Pb3S2Br2 [C2/m], (001) surface, 7.6 Å film by MS-PBEl (remark: doubtful: it includes the strain energy of another functional's geometry) → E_surf 0.0 J/m²
V2Ir2Ge7Si2 [Imm2], (010) surface by DFT-r2SCAN (remark: may be polar) → E_surf 1.0 J/m²
Th4Sm2LaN7 [#194], (10-19) surface by DFT-r2SCAN → E_surf 1.3 J/m²
Cu3Mg2P [#194], (10-10) surface, 8.6 Å film by PET-OMat-S (machine-learned potential) → E_surf 1.1 J/m²
GaMg5La6 [#65], (001) surface, top layer a half-occupied layer of Mg, then 3 La by DFT-r2SCAN → E_surf 0.9 J/m²
VNbC [#12], (010) surface, 4.5 Å film by DFT-PBEsol → E_surf 3.2 J/m²
AlRu3Sc2 [#65], (100) surface, 8.7 Å film by DFT-r2SCAN → E_surf 2.1 J/m²
Mn8Ba8O21 [#5], (110) surface by DFT-r2SCAN → E_surf 1.1 J/m²
Li3GaH [Pm-3m], (310) surface by DFT-r2SCAN → E_surf 0.5 J/m²
MnBaF4 [#36], (081) surface by r²SCAN+U → E_surf 0.5 J/m²
CuMnZr4 [#97], (312) surface by DFT-r2SCAN → E_surf 1.7 J/m²
SnTaTi6O [#31], (001) surface by DFT-r2SCAN → E_surf 1.9 J/m²